tetragonal Ge2Ir2Sm in P4/nmm was studied in r²SCAN, where its shear modulus equals 56.5 GPa, its modulus of elasticity equals 153 GPa, its Poisson ratio equals 0.35, its density equals 12.5 g/cm3, its bulk modulus (K) equals 173 GPa and its universal anisotropy index A^U equals 0.04.
The Ta vacancy in LiNbO3-type LiO3Ta (at the allowed chemical potentials that minimize its formation energy) was studied in r²SCAN with HSE06 band edges, where its formation energy at the VBM for charge state +3 equals 3.35 eV, its formation energy at the VBM for charge state +2 equals 4.22 eV, its formation energy at the VBM for charge state 0 equals 7.01 eV and its formation energy at the VBM for charge state -5 equals 18.17 eV.
monoclinic Li3O4Ta in P2/c was studied in r²SCAN, where its average on-site harmonic force constant for lithium equals 54 N/m, its average on-site harmonic force constant for tantalum equals 597 N/m and its average on-site harmonic force constant for oxygen equals 222 N/m.
orthorhombic Al3GaRu4 in Pmmm was studied in r²SCAN, where its DOS at the Fermi level equals 0.78 per eV per atom.
Within r²SCAN, triclinic HO5PPt in P-1 is found to have an occupation n_5d per Pt atom of 7.6, a barycentre of the filled part of the Pt 5d band referenced to the valence band edge Ev of -3.77 eV, an occupation n_1s per H atom of 0.3, a barycentre of the filled part of the H 1s band referenced to the valence band edge Ev of -7.22 eV, an occupation n_3p per P atom of 1.0 and a barycentre of the filled part of the P 3p band referenced to the valence band edge Ev of -5.99 eV.
hexagonal Ge2In3PdSr3 in P-62m was studied in r²SCAN, where its occupation n_4d per Pd atom equals 9.4, its mean energy of the filled palladium 4d states measured from the Fermi level equals -2.78 eV, its occupation n_5s per In atom equals 1.3, its mean energy of the filled indium 5s states measured from the Fermi level equals -5.41 eV, its occupation n_5p per In atom equals 2.3 and its mean energy of the filled indium 5p states measured from the Fermi level equals -2.47 eV.
Within r²SCAN+rVV10, triclinic C12H14Cu3N16O6 in P-1 is found to have a Curie transition temperature of 11 K, a mean-field critical temperature of 64 K, a Weiss constant θ of 53 K and a total magnon bandwidth W_mag of 79 meV.
A P-for-S substitution in monoclinic PdS6Ta2 in C2/m (4i site at (0.01, 0, 0.24), under the growth conditions most favorable for the defect) was studied in r²SCAN+rVV10 with HSE06 band edges, where its defect formation energy with EF halfway between the VBM and CBM equals 1.74 eV.
Within r²SCAN+rVV10, Ta2C (10-10) (P-3m1) grown on VNi3 (112) (I4/mmm) is found to have a work of separation per unit area of 5.49 J m⁻², a minimum interfacial distance of 2.32 Å and a Φ(film) − Φ(substrate) of -0.812 eV.
trigonal Al4AsIn2P5 in P3m1 was studied in r²SCAN, where its lowest optical-branch frequency at the BZ center (negative for an imaginary mode) equals 42.95 cm-1, its mean electronic dielectric constant ε∞ equals 8.131, its isotropically averaged refractive index n(λ → ∞) equals 2.852 and its birefringence Δn (ne − no) equals 0.030.
Within PBEsol+DMFT at 600 K, paramagnetic, cubic Cu6InO8 in Fm-3m is found to have a DMFT mass enhancement of 4.68, a linear specific-heat coefficient γ (DMFT, per f.u.) of 129.8 mJ/(mol K²), a maximum DMFT instantaneous local moment √⟨m_z²⟩ of 0.89 μB, a maximum persistent local magnetic moment along one axis in the paramagnetic state (DMFT) of 0.54 μB and a PM-state E_gap (DMFT) of 0.0 eV.
triclinic C17H9ClO3 in P-1 was studied in r²SCAN+rVV10, where its me* at 17° from b equals 3.2 m_e and its conduction-band effective mass at 5° from the a axis equals 8.4 m_e.
Within r²SCAN+U, NiSn3(PO4)4 in Pm is found to have a maximum spin moment within an atomic sphere of 1.74 μB.
Within r²SCAN, cubic AuHf2Ru in Fm-3m (keeping the Hf2RuCu lattice) is found to have a mean NN distance of 2.799 Å and an average distance from the Au site to its 8 nearest neighbors of 2.799 Å.
MgTiPt14 in P4/mmm was studied in r²SCAN, where its density of states at the Fermi level with spin-orbit coupling equals 1.02 per eV per atom and its atomisation energy per atom including spin-orbit effects equals 5.29 eV per atom.
Within HSE06 with spin–orbit coupling, holes in AgO in P21/c is found to have a Seebeck coefficient at 900 K and a carrier concentration of 1e+18 cm⁻³ of -114 uV/K, a Seebeck coefficient at 900 K and a carrier concentration of 1e+19 cm⁻³ of 414 uV/K, a Seebeck coefficient at 900 K and a carrier concentration of 1e+20 cm⁻³ of 413 uV/K and a Seebeck coefficient at 900 K and a carrier concentration of 1e+21 cm⁻³ of 221 uV/K.